Computed values

| formula | symmetry | method | absorption of a small sphere in water (400 to 700 nm) [μm²/μm³] | absorption of a small sphere in water (700 to 1350 nm) [μm²/μm³] |
|---|---|---|---|---|
| BaAgGa11 | C2/m | r²SCAN | 5.9 | 1.8 |
| PdSb2Y2 | P6_3mc | r2SCAN+rVV10 | 15 | 3.1 |
| Cu5MgSc4 | P4/mmm | r²SCAN | 27 | 7.2 |
| Al2CGe2Sc2 | I4/mmm | r²SCAN | 13 | 4.0 |
| CaCu5-type Fe5Y | - | r²SCAN | 16 | 5.5 |
| Co6Ge6La | P6/mmm | r²SCAN | 12 | 3.9 |
| CuIr3 | C2/m | r²SCAN | 8.4 | 1.9 |
| CaPt2Zn3 | Cmcm | r²SCAN | 24 | 5.7 |
| PdZn16Zr2 | R3m | r²SCAN | 11 | 5.3 |
| AuCo4Ti5 | P4/mmm | r²SCAN | 9.7 | 6.6 |
| Bi5Se8 | F-43m | r2SCAN+rVV10 | 4.1 | 2.3 |
| IrRhSi2Sr | I-4m2 | r²SCAN | 18 | 7.0 |